CuAgSi2N2O2 (Pm) by r²SCAN → crystallographic density Dx 4.570 g/cm^3, average distance from each atom to its closest neighbor 1.747 Å, length of lattice vector a 5.277 Å, b 2.921 Å, length of lattice vector c 6.794 Å, β (conventional cell) 93.84 deg
La2Pd8Sb (Amm2, #38) by r²SCAN → maximum ρλ over the transport axes 42.5 ×10⁻¹⁶ Ω m²
Ca2Au3Sn (Pmm2, #25) by r²SCAN → principal EFG component Vzz at the Sn site 21.3 ×10²¹ V/m², η of the EFG at Sn 0.26
BeHg4Se5 (I-4, #82), (001) biaxial strain, ε = +1% by vdW-DF2 → lowest zone-centre optic mode frequency (negative when imaginary) 17.02 cm⁻¹